Computed values

Calculations on Co7In (Fm-3m) with DFT-PBEsol (remark: another spin order may be lower) yield a total spin moment of 10.42 μB/formula unit.

With r2SCAN+rVV10, we obtain for Rb5Te2Br2 (Cmce) a magnetic moment of 1.00 μB/formula unit.

With TM, we obtain for FePd6Ni (P4/mmm) a net magnetisation per formula unit of 5.91 μ_B.

Calculations on SrLu4O7 (Cm) with DFT (r2SCAN) yield a net moment of 0.00 μB/formula unit.